DFT results

* orthorhombic barium lanthanum oxide Ba2La2O5 [#55], (010) surface plane: r2SCAN r2SCAN E_ads(H2, molecular) -0.09 eV